{"formula": "ScHfCu2", "sg": "P4/mmm, no. 123", "xc": "DFT-PBEsol", "volume of the conventional unit cell [Å³]": 65.93, "number of atoms in the cell": 4}
{"formula": "Ta2NiB2", "sg": "Immm, no. 71", "xc": "DFT-r2SCAN", "cell volume (Z = 2) [Å³]": 109.9, "volume per atom [Å³]": 10.99}
{"formula": "Zr5Se4", "sg": "I4/m", "xc": "r²SCAN+SOC", "unit cell volume (18 atoms) [Å³]": 400.1}
{"formula": "chloranil (C6Cl4O2)", "xc": "r²SCAN+rVV10", "volume of the conventional unit cell [Å³]": 390.1, "number of atoms in the cell": 24}
{"formula": "Gd5Pb3Sn", "sg": "P63/mcm, no. 193", "xc": "PBE+U", "unit cell volume (18 atoms) [Å³]": 531.7}
{"formula": "WC", "sg": "P63mc, no. 186", "xc": "DFT-PBE", "unit-cell volume (8 atoms) [Å³]": 101.3}
{"formula": "HfW", "sg": "Pm-3m, no. 221", "xc": "DFT-r2SCAN", "cell volume (2 atoms) [Å³]": 36.58}
{"formula": "Ga3Al4NAs6", "sg": "R3m", "xc": "GFN1-xTB (tight binding)", "cell volume (hexagonal axes, Z = 3) [Å³]": 885.9}
{"formula": "SrTi3O7", "sg": "P21/m, no. 11", "xc": "DFT-HSE06", "unit cell volume [Å³]": 266.9, "number of atoms in the cell": 22, "volume per atom [Å³]": 12.13}
{"formula": "FeCr2SnO6", "sg": "R3, no. 146", "xc": "DFT-r2SCAN", "unit cell volume (hexagonal axes) [Å³]": 317.6, "number of atoms in the cell": 30}
{"formula": "LiTmTa5", "sg": "P4mm", "xc": "DFT-r2SCAN", "volume of the conventional unit cell (14 atoms) [Å³]": 277.8}
{"formula": "CsK4H5", "sg": "C2/m", "xc": "r²SCAN+SOC", "conventional cell volume [Å³]": 491.8, "number of atoms in the cell": 20, "volume per atom [Å³]": 24.59}